Simulation summary

Ir2LaGe2 in P4/nmm, tetragonal / r2SCAN / mean force-constant self-term for La: 95 N/m / mean force-constant self-term for Ir: 174 N/m / mean force-constant self-term for Ge: 167 N/m
Al5Cu5Ca2 in Pmmm, orthorhombic / r2SCAN / formation energy from the elements: -0.33 eV per atom
ordered MoS1.5Te0.5 in Pm, monoclinic / r²SCAN+rVV10 (remark: doubtful: it includes the strain energy of another functional's geometry) / formation energy from the elements: -0.84 eV per atom
V2NiPt6 in Fmmm / r2SCAN / magnetic moment: 0.34 μB/atom
Ba(N3)2 in P21/m, holes / r²SCAN + spin-orbit coupling (remark: The holes are so heavy that they may hop rather than move in bands, which the calculation assumes) / absolute Seebeck coefficient S(T = 900 K) at doping level N = 1e+18 cm⁻³: 849 uV/K / absolute Seebeck coefficient S(T = 900 K) at doping level N = 1e+19 cm⁻³: 651 uV/K / absolute Seebeck coefficient S(T = 900 K) at doping level N = 1e+20 cm⁻³: 453 uV/K / absolute Seebeck coefficient S(T = 900 K) at doping level N = 1e+21 cm⁻³: 258 uV/K
Pb2B2O5 in P1, triclinic / r2SCAN (remark: signs depend on the cell's orientation) / EO coefficient r61: -0.17 pm/V / EO coefficient r42: 0.16 pm/V / EO coefficient r62: 0.05 pm/V / EO coefficient r53: 0.05 pm/V / EO coefficient r32: 0.02 pm/V / EO coefficient r22: -0.01 pm/V
SnIn2O5 in Cmcm, orthorhombic, n-type carriers / r²SCAN + spin-orbit coupling / absolute Seebeck coefficient S(T = 600 K) at doping level N = 1e+18 cm⁻³: -396 uV/K / absolute Seebeck coefficient S(T = 600 K) at doping level N = 1e+19 cm⁻³: -207 uV/K / absolute Seebeck coefficient S(T = 600 K) at doping level N = 1e+20 cm⁻³: -67 uV/K
YbMo2Al4 in I4/mmm, (101) surface, ending in half a plane of Yb over Mo / r2SCAN / WF: 3.26 eV
MnPbCs2Br6 in P-3m1, trigonal / r²SCAN+U+rVV10 / ⟨V_Bader⟩(Cs): 41.1 Å3 / ⟨V_Bader⟩(Pb): 24.5 Å3 / ⟨V_Bader⟩(Mn): 12.3 Å3 / ⟨V_Bader⟩(Br): 39.4 Å3
Ca5AuZn2 in I4/mcm / r2SCAN / Au 5d orbital occupancy per atom: 9.9 / centre of gravity of the occupied Au 5d states with respect to the Fermi energy: -4.59 eV / Zn 3d orbital occupancy per atom: 10 / centre of gravity of the occupied Zn 3d states with respect to the Fermi energy: -7.38 eV
AlAg2BS4 in I-4, tetragonal, T = 300 K / r2SCAN / κL: 1.2 W/mK / kL (no isotope scattering): 1.2 W/mK / lattice contribution to the thermal conductivity with 100 nm grains: 1.1 W/mK / lattice thermal diffusivity (D_lat): 0.65 mm²/s / volumetric heat capacity at constant volume: 1.87 MJ/(m³ K) / heat-capacity-weighted mean anharmonic linewidth relative to frequency (%): 3.7
ordered Sn0.25Si0.75 in P-3m1, trigonal / r2SCAN (remark: without LO-TO splitting) / highest optical phonon frequency at Γ: 483 cm^-1
AgSbO3 in C2/m / r²SCAN shifted to the HSE06 gap / calculated optical absorption onset relative to Eg: 0.75 eV / energy at which direct absorption first reaches 10 per micrometre: 4.36 eV / absorption coefficient at 589 nm from direct transitions: 0.65 per μm / η_max of an ideal 0.5 μm thick solar cell (direct transitions only): 16.7 %
Bi2Na8Se in Immm, orthorhombic / r²SCAN+rVV10 / hull distance: 31 meV/atom / cohesive energy Ec: 2.20 eV per atom / theoretical density: 3.75 g/cm³ / formation enthalpy with spin-orbit coupling: -0.661 eV per atom
CdCu2SiTe2S2 in C2, monoclinic, (110) slab, top layer half a plane of Te, then Cd, from the bulk band edges / HSE06 / surface ionisation energy: 5.46 eV
Sn2GeSi in C2/m / r2SCAN / calculated energy gap: 0.00 eV
SbP2 in C2/m, monoclinic / r²SCAN+rVV10 / formation energy from the elements: 0.05 eV per atom
monoclinic copper germanium sulfide in Cc, monoclinic, (100) biaxial strain, ε∥ = -3%, ε⊥ = 0 / PBEsol / orientationally averaged effective hole mass (harmonic average): 0.252 m₀ / average of the two in-plane principal stresses (tension taken as positive): -6.971 GPa
Sn3Pb2BaTe6 in C2/m, monoclinic / r²SCAN+rVV10 / electric field gradient Vzz at Ba: -2.16 ×10²¹ V/m² / ηQ(Ba): 0.69 / absolute value of the nuclear quadrupole coupling constant of barium: 12.3 MHz / highest Ba NQR frequency: 6.64 MHz / electric field gradient Vzz at Pb: -3.65 ×10²¹ V/m² / ηQ(Pb): 0.02
CuMgY in P-62m, hexagonal / r2SCAN / atomic volume: 21.3 Å³/atom
TixZr1−xS3 (x = 0.233) in P21/m, monoclinic, random mixed crystal / HSE06 / calculated energy gap: 1.76 eV
Ag4Pd3Y2 in C2/m, monoclinic / r2SCAN / λ at the reflectance dip: 610 nm / reflectance at the dip: 41 %
Sc5Sb2 in Cmcm, orthorhombic / r²SCAN+rVV10 / Wulff shape elongation: 1.01 / flatness of the minimum-surface-energy crystal shape: 1.12 / average surface energy γ_avg of the Wulff particle: 1.18 J/m2 / nanoparticle formation energy (size 5 nm): -0.539 eV per atom / sphericity of the equilibrium crystal shape: 0.91
Mg2AcEu in P4/mmm, tetragonal / r2SCAN / electric field gradient Vzz at Eu: 0.61 ×10²¹ V/m² / ηQ(Eu): 0.00 / absolute value of the nuclear quadrupole coupling constant of europium: 13.4 MHz / highest Eu NQR frequency: 4.03 MHz / electric field gradient Vzz at Ac: -0.91 ×10²¹ V/m² / ηQ(Ac): 0.00
CuSrOSe in P63mc, hexagonal / HSE06 / calculated Eg (one spin channel): 3.13 eV
Al4CoCu5 in P4/mmm, tetragonal / BEEF-vdW / magnetic moment: 0.12 μB/atom
SnZn2S4 in I-4, tetragonal, Li(Zn) / the study of a defect (r²SCAN, against HSE06's band edges, with one trapped carrier's self-interaction removed) / ΔEf of the defect at midgap under optimal growth conditions for its formation: 0.43 eV
Mg3Hf5Zr in Cm / PET-OMAD-S (machine-learned potential) / S-wave velocity of the polycrystalline material: 1.890 km s⁻¹ / elastic-constant Debye temperature TD: 223.9 K
In3Se2 in Fdd2, orthorhombic, (010) slab, top layer In, then Se / r²SCAN+rVV10 / scalar surface stress ½ Tr f (positive if tensile): 0.1 N/m
SC16 gallium(III) arsenide, In(Ga), 1-in-16 replacement / HSE06 / calculated occupied-unoccupied gap: 0.048 eV
NiLaLiSi in F-43m, cubic / RPA@r²SCAN / formation energy from the elements: -0.39 eV per atom
Al2In3Y3 in Cmcm, orthorhombic / r2SCAN / Al 3p orbital occupancy per atom: 2.2 / centre of gravity of the occupied Al 3p states with respect to the Fermi energy: -2.84 eV